Calculated properties

rVV10 predicts that PtSe₂O₅ (space group C2/c, No. 15) has a volume of the unit cell of 476.5 Å³ and a number of atoms in the cell of 32. GGA-PBEsol gives SnSi₂O₆ (space group C2, No. 5) a volume of the unit cell (Z = 2) of 254.7 Å³. MS-B86bl gives NaAg₂AlCl₆ (space group Fm-3m, No. 225) a volume of the unit cell (40 atoms) of 1003 Å³. r2SCAN+U+rVV10 predicts that AgMnH₂Cl₈ (space group C2/m, No. 12) has a volume of the unit cell (24 atoms) of 518.2 Å³. r²SCAN predicts that Hf₂ZrV₂O₁₀ (space group R3m, No. 160) has a volume of the unit cell (hexagonal axes, Z = 3) of 448.9 Å³. r²SCAN gives Nb₅Pd₄Au₆ (space group P4₂/n, No. 86) a volume of the unit cell of 504.9 Å³ and a number of atoms in the cell of 30. r2SCANh gives Nb2V4O9 (space group P-3c1) a volume of the unit cell of 327.9 Å³ and a number of atoms in the cell of 30. r²SCAN predicts that SrPb2Al3Ge3H3 (space group R3) has a volume of the unit cell (hexagonal axes, Z = 3) of 707.3 Å³ and a volume per atom of 19.65 Å³. HSE gives SrB₂C₈ (space group Pnna, No. 52) a volume of the unit cell of 563.6 Å³ and a number of atoms in the cell of 44. GGA-PBEsol predicts that Ba₂SrZr₂SnO₉ (space group P-3m1, No. 164) has a volume of the unit cell of 213.5 Å³ and a number of formula units Z of 1. WC predicts that Pt₂NiAl₃ (space group P-4m2, No. 115) has a volume of the unit cell of 99.79 Å³ and a number of formula units Z of 1. GGA-PBE gives WIr₃O₈ (space group Cmmm, No. 65) a volume of the unit cell of 268.7 Å³ and a number of atoms in the cell of 24. HSE06+D3 predicts that PbF4 (space group I-43m) (remark: doubtful: two programs disagree under rev-vdW-DF2) has a volume of the unit cell of 144.8 Å³, a number of atoms in the cell of 10 and a volume per atom of 14.48 Å³. GGA-PBE predicts that SnGe₂S₅O (space group P1, No. 1) has a volume of the unit cell of 219.3 Å³, a number of formula units Z of 1 and a volume per atom of 24.36 Å³. MACE-MPA-0 (machine-learned potential) predicts that Mn₂NCl (space group P-4m2, No. 115) has a volume of the unit cell (Z = 1) of 60.09 Å³. r²SCAN predicts that RbSb₃O₄I₂ (space group P1, No. 1) has a volume of the unit cell (10 atoms) of 254.5 Å³. PET-OMat-S (machine-learned potential) predicts that RuMoWTiO₈ (space group Pm, No. 6) (remark: doubtful: it relaxed to a cell whose proportions differ from the given one's by over 8%) has a volume of the unit cell (Z = 1) of 138.6 Å³. GGA-PBEsol predicts that Ru₃Cu₂Al₅ (space group P2/m, No. 10) has a volume of the unit cell (10 atoms) of 130.6 Å³. MACE-MPA-0+D3(BJ) (machine-learned potential) gives BAl₂As₂Sb (space group Cm, No. 8) a volume of the unit cell of 250.8 Å³, a number of atoms in the cell of 12 and a volume per atom of 20.90 Å³. r2SCAN+rVV10 gives TlCu2Te2 (space group I4/mmm) a volume of the unit cell of 243.7 Å³, a number of formula units Z of 2 and a volume per atom of 24.37 Å³. GGA-PBEsol predicts that MoNiSi (space group Pnma, No. 62) has a volume of the unit cell of 149.3 Å³ and a number of formula units Z of 4. SevenNet-l3i5 (machine-learned potential) predicts that TaWMo₂As₄ (space group Pmm2, No. 25) has a volume of the unit cell (8 atoms) of 134.1 Å³. r²SCAN predicts that Hg₃Tl (space group Pm-3m, No. 221) has a volume of the unit cell (4 atoms) of 109.3 Å³. GFN1-xTB (tight binding) predicts that SiC (space group I2₁2₁2₁, No. 24) has a volume of the unit cell of 185.0 Å³, a number of formula units Z of 8 and a volume per atom of 11.56 Å³. r²SCAN predicts that Sr₂Rh₄H₁₃ (space group F-43m, No. 216) has a volume of the unit cell of 688.6 Å³, a number of formula units Z of 4 and a volume per atom of 9.060 Å³. r2SCANh gives PbLaO2Cl (space group P4/nmm) a volume of the unit cell (Z = 2) of 201.6 Å³ and a volume per atom of 20.16 Å³. r²SCAN predicts that Sc₆ZrTi (space group Pmm2, No. 25) has a volume of the unit cell of 189.1 Å³ and a number of formula units Z of 1. r²SCAN gives YZrIrO₆ (space group Cc, No. 9) a volume of the unit cell (Z = 16) of 1725 Å³ and a volume per atom of 11.98 Å³. GGA-PBE gives CoAu3AgCd3 (space group P4mm) a volume of the unit cell of 145.2 Å³ and a number of formula units Z of 1. r²SCAN predicts that MnPt₂Sn₄ (space group R-3m, No. 166) has a volume of the unit cell (hexagonal axes) of 453.8 Å³, a number of formula units Z of 3 and a volume per atom of 21.61 Å³. GGA-PBEsol gives GaInP₂ (space group C2/m, No. 12) a volume of the unit cell (16 atoms) of 363.4 Å³ and a volume per atom of 22.71 Å³. GGA-PBEsol gives Sr2AuSb (space group P4/mmm) a volume of the unit cell of 116.9 Å³ and a number of atoms in the cell of 4.